DFT results

Task: estimate the r²SCAN+rVV10 result for rhombohedral SrLi$_{4}$As$_{2}$ [R$\bar{3}$m].
Answer: V/N 19.0 Å3/atom

Q: What does r²SCAN give for Y5Ni2Bi [I4/mcm]?
A: The average linear CTE (300–1000 K) is 16.7 ppm/°C, the electronic thermal expansion coefficient α$_{el}$ is 0.4 ppm/°C, the thermodynamic Gruneisen parameter (300 K) is 1.75 and the isochoric temperature derivative of pressure at 300 K is 2.9 MPa/K.

Q: What does r²SCAN give for rhombohedral Zr$_{2}$MgC [R$\bar{3}$m]?
A: The interband contribution to ε$_{2}$ at 3 eV is 10 and the interband contribution to ε$_{2}$ at 5 eV is 7.8.

Task: estimate the r²SCAN result for double perovskite TaScSr$_{2}$O$_{6}$ [P2$_{1}$/c] (at 300 K).
Answer: third- to second-order force ratio F$_{3}$/F$_{2}$ in percent at classical thermal displacements 14, percent of heat-carrying phonon scattering due to four-phonon processes 12 and percentage of κ$_{lat}$ carried by phonon coherences 17

Q: What does r²SCAN give for YNiCuZn [R3m] (+1% uniaxial strain along [11-20])?
A: The V/N is 16.9 Å3/atom.

Q: What does r²SCAN0 give for B1 BaS?
A: The computed band gap is 4.02 eV.
In experiments on it, the band gap is 4.0 eV.

Task: estimate the r²SCAN+rVV10 result for orthorhombic ReCsBrCl₃ [Ama2].
Answer: hole mass along the a-axis 24 m_0

Task: estimate the r²SCAN result for trigonal SnTa$_{2}$ZrC$_{2}$ [P$\bar{3}$m1].
Answer: formation enthalpy -0.65 eV atom⁻¹

Q: What does r²SCAN+U give for α-Ni$_{2}$P$_{2}$O$_{7}$ (remark: the magnetic order is undecided)?
A: The net magnetic moment μ is 0.09 μB per atom.

Task: estimate the r²SCAN result for monoclinic Y$_{3}$LuO$_{6}$ [C2].
Answer: Lu-projected ⟨ω$_{ph}$⟩ 140 cm^-1, Y-projected ⟨ω$_{ph}$⟩ 200 cm^-1 and O-projected ⟨ω$_{ph}$⟩ 408 cm^-1

Task: estimate the HSE06 result for LiAg2Ga3O6 [C2/m].
Answer: computed band gap 2.54 eV

Q: What does r²SCAN give for tetragonal Sn$_{8}$AgCa$_{2}$ [P4/mmm] (remark: metallic, and in good metals electrons carry most of the heat)?
A: The B/G ratio is 4.81, the compressional wave velocity is 3.15 km s⁻¹, the transverse speed of sound is 1.27 km s⁻¹, the average sound velocity is 1.44 km s⁻¹, the Debye temperature is 144 K and the κ$_{ph}$,min is 0.36 W/(m K).

Task: estimate the r²SCAN+rVV10 result for monoclinic Ba$_{2}$P$_{7}$I [P2$_{1}$/m].
Answer: Ba-projected ⟨ω$_{ph}$⟩ 77 cm^-1, P-projected ⟨ω$_{ph}$⟩ 281 cm^-1 and I-projected ⟨ω$_{ph}$⟩ 76 cm^-1

Task: estimate the PET-OMat-S (machine-learned potential) result for monoclinic IrRu$_{4}$Mn [Pm].
Answer: speed of sound (shear waves, polycrystal) 3.522 km s⁻¹ and Debye temperature from elastic constants 484.7 K

Task: estimate the r²SCAN with HSE06 band edges result for a missing zinc atom in trigonal ZnMg$_{2}$P$_{2}$ [P3m1] (remark: further charges may be stable).
Answer: charge-state transition level (4+/2+) referenced to the VBM 0.03 eV, charge-state transition level (4+/2+) under the CBM 1.62 eV, charge-state transition level (2+/2-) referenced to the VBM 0.07 eV and charge-state transition level (2+/2-) under the CBM 1.58 eV

Q: What does r²SCAN give for orthorhombic Ga$_{3}$RhSc$_{4}$ [Pmm2]?
A: The 3d orbital population per Sc atom (occupied states) is 1.8, the occupied Sc 3d band centre relative to E$_{F}$ is -1.66 eV, the 4d orbital population per Rh atom (occupied states) is 8.4, the occupied Rh 4d band centre relative to E$_{F}$ is -2.62 eV, the 4s orbital population per Ga atom (occupied states) is 1.2 and the occupied Ga 4s band centre relative to E$_{F}$ is -6.56 eV.